Q: What does r²SCAN give for ZnRh2O5 (space group Cc)?
A: The enthalpy of formation is -1.02 eV per atom.